crystal & space group & method & remark & result \\
\hline
matlockite-type ClFSr & - & PBE+D3(BJ) & - & cell volume V (Z = 2) 120.4 Å³; volume per atom 20.06 Å³ \\
Zr2Ni2AlSb & I-42d & GAM & - & unit cell volume 441.7 Å³; number of formula units Z 4; volume per atom 18.40 Å³ \\
AlGaHf$_{10}$Zn$_{4}$ & #65 & PBEsol & doubtful: it relaxed to a cell whose proportions differ from the given one's by over 8% & cell volume V 589.7 Å³; number of formula units Z 2 \\
As$_{2}$BaO$_{8}$Ti & #12 & HSE06 & - & unit cell volume (Z = 2) 360.5 Å³ \\